Calculated properties

Crystal	Space group	Functional	Superconducting transition temperature from isotropic Eliashberg theory [K]
NO₅Sc₆	C2/m	isotropic Eliashberg theory in r²SCAN	3.2
L11 CuNi	-	isotropic Eliashberg theory in PBEsol	0.0